{"formula": "monoclinic Y2Si2O7(010)/tetragonal SnO2(110) heterojunction", "xc": "r2SCAN+rVV10 with HSE06 band edges", "VBO (Y2Si2O7 − SnO2) [eV]": 0.37, "CBO (Y2Si2O7 − SnO2) [eV]": 4.14}
{"formula": "cubic ZnTe(110)/tetragonal ZrO2(100) heterojunction", "xc": "r2SCAN+rVV10 with HSE06 band edges", "VBO (ZnTe − ZrO2) [eV]": 2.94, "CBO (ZnTe − ZrO2) [eV]": -0.715}
{"formula": "monoclinic Bi2O3(10-1)/tetragonal Sr2TiO4(001) heterojunction", "xc": "r2SCAN+rVV10 with HSE06 band edges", "VBO (Bi2O3 − Sr2TiO4) [eV]": 0.85}
{"formula": "orthorhombic InGaN2(100) [wurtzite (11-20)]/orthorhombic Sr3P4(110) heterojunction", "xc": "r2SCAN+rVV10 with HSE06 band edges", "VBO (InGaN2 − Sr3P4) [eV]": -0.65, "CBO (InGaN2 − Sr3P4) [eV]": -0.56}
{"formula": "I-42d ZnSnP2(110) on I-42d ZnSiAs2(110)", "xc": "r2SCAN+rVV10 with HSE06 band edges", "remark": "not checked against measurements", "VBO (ZnSnP2 − ZnSiAs2) [eV]": -0.22, "CBO (ZnSnP2 − ZnSiAs2) [eV]": -0.19}
{"formula": "cubic GaAs(100)/tetragonal AlGaAs2(001) [zincblende (100)] heterojunction, lattice match 4", "xc": "r2SCAN+rVV10 with HSE06 band edges", "remark": "not checked against measurements", "VBO (GaAs − AlGaAs2) [eV]": 0.27, "CBO (GaAs − AlGaAs2) [eV]": -0.17, "experiment": "the interface of GaAs with Al0.5Ga0.5As: valence band offset 0.21 eV (in size, optical)"}
{"formula": "P63/mmc MoSe2(0001) on R-3m Ba3V2O8(0001)", "xc": "r2SCAN+rVV10 with HSE06 band edges", "VBO (MoSe2 − Ba3V2O8) [eV]": 0.486, "CBO (MoSe2 − Ba3V2O8) [eV]": -3.45}
{"formula": "P42/mnm FeF2(001) on P-4m2 InGaSb2(001) [zincblende (100)]", "xc": "r2SCAN+rVV10 with HSE06 band edges", "VBO (FeF2 − InGaSb2) [eV]": -1.56, "CBO (FeF2 − InGaSb2) [eV]": 2.04}
{"formula": "tetragonal TeO2(100)/cubic YN(100) heterojunction", "xc": "r2SCAN+rVV10 with HSE06 band edges", "VBO (TeO2 − YN) [eV]": -1.65, "CBO (TeO2 − YN) [eV]": 1.41}
{"formula": "R-3 MnTiO3(10-14) on R-3m BaTiF6(01-12)", "xc": "r2SCAN+rVV10 with HSE06 band edges", "VBO (MnTiO3 − BaTiF6) [eV]": 4.00, "CBO (MnTiO3 − BaTiF6) [eV]": 0.72}
{"formula": "orthorhombic Mg2SiO4(100)/tetragonal Ca4As2O(001) heterojunction", "xc": "r2SCAN+rVV10 with HSE06 band edges", "VBO (Mg2SiO4 − Ca4As2O) [eV]": -4.05, "CBO (Mg2SiO4 − Ca4As2O) [eV]": 0.87}
{"formula": "rhombohedral AlF3(01-12)/tetragonal SnO2(100) heterojunction, lattice match 2", "xc": "r2SCAN+rVV10 with HSE06 band edges", "VBO (AlF3 − SnO2) [eV]": -2.26, "CBO (AlF3 − SnO2) [eV]": 5.63}
{"formula": "rhombohedral NaN3(01-12)/rhombohedral La4Ti3O12(10-14) heterojunction", "xc": "r2SCAN+rVV10 with HSE06 band edges", "VBO (NaN3 − La4Ti3O12) [eV]": 0.31, "CBO (NaN3 − La4Ti3O12) [eV]": 1.05}
{"formula": "cubic La2Zr2O7(110)/cubic SrTiO3(110) heterojunction", "xc": "r2SCAN+rVV10 with HSE06 band edges", "VBO (La2Zr2O7 − SrTiO3) [eV]": -0.0957, "CBO (La2Zr2O7 − SrTiO3) [eV]": 2.12}
{"formula": "rhombohedral B6As(10-11)/cubic InAs(110) heterojunction", "xc": "r2SCAN+rVV10 with HSE06 band edges", "VBO (B6As − InAs) [eV]": -1.03, "CBO (B6As − InAs) [eV]": 2.07}
{"formula": "P-4m2 InGaSb2(001) [zincblende (100)] on I-42d AgInTe2(001), fit 4", "xc": "r2SCAN+rVV10", "remark": "not checked against measurements", "VBO (InGaSb2 − AgInTe2) [eV]": 0.14, "CBO (InGaSb2 − AgInTe2) [eV]": -0.39}
{"formula": "cubic ScN(100)/hexagonal CdSe(10-10) heterojunction", "xc": "r2SCAN+rVV10 with HSE06 band edges", "VBO (ScN − CdSe) [eV]": 0.379, "CBO (ScN − CdSe) [eV]": -0.155}
{"formula": "TiO2(100) [P4_2/mnm]/hexagonal BaAgP(10-12) heterojunction, lattice match 2", "xc": "r2SCAN+rVV10 with HSE06 band edges", "VBO (TiO2 − BaAgP) [eV]": -3.18, "CBO (TiO2 − BaAgP) [eV]": -0.543}
{"formula": "hexagonal Si3N4(10-10)/orthorhombic GdScO3(001) heterojunction", "xc": "r2SCAN+rVV10 with HSE06 band edges", "remark": "4f levels left out", "VBO (Si3N4 − GdScO3) [eV]": 1.68, "CBO (Si3N4 − GdScO3) [eV]": 1.18}
{"formula": "cubic GaAs(100)/cubic RbF(100) heterojunction", "xc": "r2SCAN+rVV10 with HSE06 band edges", "VBO (GaAs − RbF) [eV]": 5.13, "CBO (GaAs − RbF) [eV]": -1.30}
{"formula": "tetragonal Ca4Bi2O(001)/hexagonal ZnO(10-10) heterojunction", "xc": "r2SCAN+rVV10 with HSE06 band edges", "VBO (Ca4Bi2O − ZnO) [eV]": 3.09, "CBO (Ca4Bi2O − ZnO) [eV]": 1.50}
{"formula": "orthorhombic NdScO3(001)/tetragonal CuInSe2(110) heterojunction", "xc": "r2SCAN+rVV10 with HSE06 band edges", "remark": "4f levels left out", "VBO (NdScO3 − CuInSe2) [eV]": -2.07, "CBO (NdScO3 − CuInSe2) [eV]": 3.31}
{"formula": "P4/ncc Sr3SiO5(110) on R-3 CaSnO3(0001)", "xc": "r2SCAN+rVV10 with HSE06 band edges", "VBO (Sr3SiO5 − CaSnO3) [eV]": 1.44, "CBO (Sr3SiO5 − CaSnO3) [eV]": 2.25}
{"formula": "I41/amd GdVO4(110) on P-4m2 Si3Ge(210) [diamond structure (310)]", "xc": "r2SCAN+rVV10 with HSE06 band edges", "remark": "4f levels left out", "VBO (GdVO4 − Si3Ge) [eV]": -3.56, "CBO (GdVO4 − Si3Ge) [eV]": 0.08}
{"formula": "P2/c ScTaO4(010) on R3m InGaZnO4(11-20)", "xc": "r2SCAN+rVV10 with HSE06 band edges", "VBO (ScTaO4 − InGaZnO4) [eV]": -0.432, "CBO (ScTaO4 − InGaZnO4) [eV]": 2.37}
{"formula": "hexagonal MgTe(11-20)/tetragonal CaHBr(001) heterojunction", "xc": "r2SCAN+rVV10 with HSE06 band edges", "VBO (MgTe − CaHBr) [eV]": 1.28, "CBO (MgTe − CaHBr) [eV]": -0.76}
{"formula": "Pca21 ZrO2(110) on R-3m KHoS2(10-14)", "xc": "r2SCAN+rVV10 with HSE06 band edges", "remark": "4f levels left out", "VBO (ZrO2 − KHoS2) [eV]": -2.11, "CBO (ZrO2 − KHoS2) [eV]": 0.21}
{"formula": "R-3 CaSnO3(10-14) on F-43m SiGe(110)", "xc": "r2SCAN+rVV10 with HSE06 band edges", "VBO (CaSnO3 − SiGe) [eV]": -3.68, "CBO (CaSnO3 − SiGe) [eV]": 0.112}
{"formula": "tetragonal CuInSe2(110)/cubic CuBr(110) heterojunction", "xc": "r2SCAN+rVV10", "remark": "not checked against measurements", "VBO (CuInSe2 − CuBr) [eV]": -0.15, "CBO (CuInSe2 − CuBr) [eV]": -1.01}
{"formula": "tetragonal CaO2(001)/monoclinic LuTaO4(11-1) heterojunction", "xc": "r2SCAN+rVV10 with HSE06 band edges", "VBO (CaO2 − LuTaO4) [eV]": 0.34}
{"formula": "cubic CaS(100)/orthorhombic Sr2Ta2O7(010) heterojunction", "xc": "r2SCAN+rVV10 with HSE06 band edges", "VBO (CaS − Sr2Ta2O7) [eV]": 1.87, "CBO (CaS − Sr2Ta2O7) [eV]": 0.911}
{"formula": "tetragonal ZnF2(100)/cubic CaO(100) heterojunction, lattice match 2", "xc": "r2SCAN+rVV10 with HSE06 band edges", "VBO (ZnF2 − CaO) [eV]": -3.34, "CBO (ZnF2 − CaO) [eV]": -2.50}